First-principles data

Pb2Si6C7Ge (P3m1, trigonal) was studied in GFN1-xTB (tight binding), where its cell volume equals 229.4 Å³, its number of atoms in the cell equals 16 and its volume per atom equals 14.33 Å³.
K3MgIn3Cl8 (R-3m, rhombohedral) was studied in r2SCAN+rVV10, where its cell volume (hexagonal axes) equals 1427 Å³, its number of formula units Z equals 3 and its volume per atom equals 31.72 Å³.
RbLi3Se2 (C2/m) was studied in r²SCAN, where its cell volume equals 561.6 Å³, its number of atoms in the cell equals 24 and its volume per atom equals 23.40 Å³.
Within optB88-vdW, carbon diselenide (Pa-3, cubic) is found to have a cell volume (12 atoms) of 356.0 Å³.